{"compound": "RhAu8", "space_group": "I4/mmm", "method": "DFT-r2SCAN", "plasma energy [eV]": 5.74, "RMS Fermi velocity [×10⁵ m/s]": 6.55, "resistivity–mean free path product (ρλ) [×10⁻¹⁶ Ω m²]": 10.8, "minimum plasma frequency [eV]": 5.50, "max. plasma freq. [eV]": 5.85, "ρλ product along the best axis [×10⁻¹⁶ Ω m²]": 10.6}